With MACE-MPA-0+D3(BJ) (machine-learned potential), we obtain for CsAsO2 (Pbcm, no. 57) a volume of the conventional unit cell of 366.0 Å³ and a number of atoms in the cell of 16.
With DFT-HSE06, we obtain for Rb2Ag2ZrSe4 (C222) a volume of the unit cell of 559.6 Å³ and a number of atoms in the cell of 18.
Calculations on LiOH (Imm2, no. 44) with r2SCAN+rVV10 yield a unit cell volume (Z = 2) of 42.18 Å³.
With r2SCAN+U, we obtain for Sr4Ca4Co7FeO24 (Cm, no. 8) a cell volume V of 881.6 Å³, a number of atoms in the cell of 80 and a volume per atom of 11.02 Å³.
With GFN1-xTB (tight binding), we obtain for PbGe9 (I-4m2) a unit cell volume (Z = 2) of 516.3 Å³ and a volume per atom of 25.81 Å³.
Calculations on VNiPt (Pmmn) with DFT-r2SCAN yield a volume of the conventional unit cell of 77.40 Å³ and a number of atoms in the cell of 6.
With DFT-r2SCAN, we obtain for Li3NiNCl (P-6m2, no. 187) a volume of the unit cell (Z = 1) of 132.7 Å³ and a volume per atom of 22.11 Å³.
Calculations on MgLa3N (Pmmm, no. 47) with DFT-PBEsol yield a volume of the conventional unit cell of 134.0 Å³ and a number of atoms in the cell of 5.
Calculations on Sc6Hf3TiN8 (Cm, no. 8) with DFT-HSE06 yield a unit cell volume (36 atoms) of 453.1 Å³.
With BEEF-vdW, we obtain for CeIr2 (Fd-3m) a unit cell volume (24 atoms) of 449.5 Å³.
With DFT-HSE06, we obtain for LaAl25O38 (P-6m2, no. 187) a unit cell volume (Z = 1) of 588.8 Å³ and a volume per atom of 9.200 Å³.
Calculations on ZnGePAs (R3m, no. 160) with PET-OMat-S (machine-learned potential) yield a cell volume (hexagonal axes, Z = 3) of 266.1 Å³ and a volume per atom of 22.17 Å³.
Calculations on half-Heusler ZrPdSn with DFT-r2SCAN yield a volume of the unit cell of 257.3 Å³, a number of formula units Z of 4 and a volume per atom of 21.44 Å³.
With r2SCAN+rVV10, we obtain for Na4TiS4 (P-42_1c, no. 114) a unit cell volume of 403.0 Å³, a number of atoms in the cell of 18 and a volume per atom of 22.39 Å³.
Calculations on TiIr2Cu (P4/mmm, no. 123) with DFT-PBEsol yield a cell volume V of 54.10 Å³, a number of formula units Z of 1 and a volume per atom of 13.52 Å³.
With DFT-r2SCAN, we obtain for Sc2Fe2Al (Immm) a unit cell volume of 169.6 Å³ and a number of formula units Z of 2.
Calculations on GeSi6C6Sn (R3m) with SevenNet-0 (machine-learned potential) yield a volume of the unit cell (hexagonal axes, 42 atoms) of 526.5 Å³.
Calculations on layered LiRhO2 with PET-OMat-S (machine-learned potential) yield a cell volume (hexagonal axes) of 115.9 Å³ and a number of atoms in the cell of 12.
Calculations on BaSn2O3 (C2/c, no. 15) with DFT-PBEsol yield a conventional cell volume of 486.9 Å³ and a number of atoms in the cell of 24.
Calculations on NiGa2Se4 (P-3m1, no. 164) with r2SCAN+rVV10 yield a volume of the conventional unit cell of 157.6 Å³ and a number of formula units Z of 1.
With DFT-r2SCAN, we obtain for Cu3Co3S8 (R-3m, no. 166) a unit cell volume (hexagonal axes) of 644.3 Å³, a number of formula units Z of 3 and a volume per atom of 15.34 Å³.
With DFT-PBE, we obtain for VPdSi (P-62m, no. 189) (remark: not the ground state) a volume of the unit cell of 128.4 Å³ and a number of formula units Z of 3.
Calculations on CuHg2BS4 (I-4, no. 82) with PET-OMAD-S (machine-learned potential) yield a volume of the unit cell of 299.1 Å³ and a number of atoms in the cell of 16.
With rev-vdW-DF2, we obtain for TiZrTe4 (P2/m, no. 10) a unit cell volume of 168.9 Å³, a number of formula units Z of 1 and a volume per atom of 28.14 Å³.